DFT results

At the r²SCAN level, TiWC2(10-10) in P63/mmc shows an E_vac − E_F of 4.16 eV. According to r²SCAN, Sc5Si3(10-11) in P63/mcm (2 Sc termination above Si) has an E_vac − E_F of 3.11 eV. At the r2SCAN+rVV10 level, HfTe4(110) in P4/mcc (Te termination above Te and Hf) shows an E_vac − E_F of 4.55 eV. At the r²SCAN level, the (111) surface of YRh2 in Fd-3m (ending in Rh over Y) shows an E_vac − E_F of 3.25 eV. According to r²SCAN, the (01-12) surface of CuGePS in R3m (ending in CuGe over PS) has an E_vac − E_F of 5.23 eV. At the r²SCAN level, Y2Co7(0001) in R-3m (Y termination above 3 Co) shows an E_vac − E_F of 2.42 eV. According to r²SCAN, the (211) surface of Sr4MgFe3O12 in Im-3m (ending in half a plane of O over Sr2MgFeO2) has an E_vac − E_F of 5.32 eV. At the r²SCAN level, Li2Ca(111) in Fd-3m (3 Li termination above Ca) shows an E_vac − E_F of 3.11 eV. According to r²SCAN, HfVTc(100) in Imma has an E_vac − E_F of 3.92 eV. According to GGA-PBEsol, Ti5N2(100) in C2/c has an E_vac − E_F of 3.82 eV. According to BEEF-vdW, the (110) surface of K2NaZnF6 in Fm-3m (8.8 Å film) has an E_vac − E_F of 7.91 eV. At the GGA-PBEsol level, Tm2Au2In(100) in P4/mbm (film 3.9 angstroms in thickness) shows an E_vac − E_F of 3.35 eV. At the HSE level, Nb2FePd(110) in P4/mmm (film 6.0 angstroms in thickness) shows an E_vac − E_F of 4.13 eV. At the r²SCAN level, the (01-11) surface of Sc4Hf2Tc3Al3 in P-3m1 shows an E_vac − E_F of 3.57 eV. According to r²SCAN, Sc5Ge4(100) in Pnma has an E_vac − E_F of 3.70 eV. According to r²SCAN, the (001) surface of HfSiS in P4/nmm (ending in S over Hf) has an E_vac − E_F of 4.69 eV. According to r²SCAN, YScAg2Sn2(0001) in P3m1 (Y termination above Sn) has an E_vac − E_F of 3.09 eV. According to r²SCAN, Sr4Mn3Ge3O15(11-20) in P63/m (3 O termination above O) has an E_vac − E_F of 6.22 eV. According to r2SCAN+D3(BJ), a two-dimensional crystal of Hf2TaS4Se2 in C2/m (4L) has an E_vac − E_F of 5.21 eV. According to r²SCAN, the (100) surface of Ag2Sn3Se8 in C2/m (12.5 Å film) has an E_vac − E_F of 5.90 eV. At the WC level, LaNiAgSi2(100) in P4/nmm (film 4.2 angstroms in thickness) shows an E_vac − E_F of 2.80 eV. According to r²SCAN, Zr6Pd7Al16(110) in Fm-3m (2 Al termination above 2 Zr) has an E_vac − E_F of 4.11 eV. According to r2SCAN+rVV10, the (001) surface of Y3SiTe2 in Immm has an E_vac − E_F of 3.19 eV. At the r²SCAN level, Y3PtGe2(102) in Pnma shows an E_vac − E_F of 3.05 eV.